When orthorhombic potassium niobium oxide (KNb3O8) (Cmcm, No. 63) is calculated with r2SCAN meta-GGA, the average on-site IFC (K) is 32 N/m, the average on-site IFC (Nb) is 578 N/m and the average on-site IFC (O) is 234 N/m.
When tetragonal Mn3Co4Ga intermetallic (I4/mmm, No. 139) is calculated with r2SCAN meta-GGA, the average on-site IFC (Mn) is 199 N/m, the average on-site IFC (Co) is 179 N/m and the average on-site IFC (Ga) is 162 N/m.
We ran r2SCAN meta-GGA on tetragonal copper mercury oxide (Cu2HgO4) (I4_1/a, No. 88) and found that its average on-site IFC (Cu) is 398 N/m, its average on-site IFC (Hg) is 103 N/m and its average on-site IFC (O) is 213 N/m.
We ran r²SCAN+U on tetragonal chromium hafnium tantalum oxide (CrHfTaO6) (P4_2nm, No. 102) and found that its average on-site IFC (Cr) is 324 N/m, its average on-site IFC (Hf) is 345 N/m, its average on-site IFC (Ta) is 456 N/m and its average on-site IFC (O) is 231 N/m.
When α-CsCl is calculated with r²SCAN+rVV10, the average on-site IFC (Cs) is 31 N/m and the average on-site IFC (Cl) is 30 N/m.
We ran r2SCAN meta-GGA on monoclinic Zn3As2O8 (P2_1/c, No. 14) and found that its average on-site IFC (Zn) is 157 N/m, its average on-site IFC (As) is 769 N/m and its average on-site IFC (O) is 267 N/m.
We ran r2SCAN meta-GGA on triclinic calcium silver fluoride (CaAg6F12) (P1, No. 1) and found that its average on-site IFC (Ag) is 150 N/m, its average on-site IFC (Ca) is 154 N/m and its average on-site IFC (F) is 76 N/m.
When triclinic IrP2O7 (P-1, No. 2) is calculated with r2SCAN meta-GGA, the average on-site IFC (Ir) is 700 N/m, the average on-site IFC (P) is 929 N/m and the average on-site IFC (O) is 374 N/m.
We ran r2SCAN meta-GGA on Ca2Pd2In (C2/c) and found that its average on-site IFC (Ca) is 56 N/m, its average on-site IFC (Pd) is 81 N/m and its average on-site IFC (In) is 104 N/m.
When Hf3Pd4Bi2Sb2 (I-42m) is calculated with r2SCAN meta-GGA, the average on-site IFC (Hf) is 163 N/m, the average on-site IFC (Pd) is 151 N/m, the average on-site IFC (Bi) is 138 N/m and the average on-site IFC (Sb) is 155 N/m.
We ran r2SCAN meta-GGA on Co3N (P6322) and found that its average on-site IFC (Co) is 170 N/m and its average on-site IFC (N) is 242 N/m.
We ran r²SCAN+rVV10 on monoclinic manganese tin selenide (MnSnSe4) (P2/m, No. 10) and found that its average on-site IFC (Mn) is 153 N/m, its average on-site IFC (Sn) is 149 N/m and its average on-site IFC (Se) is 103 N/m.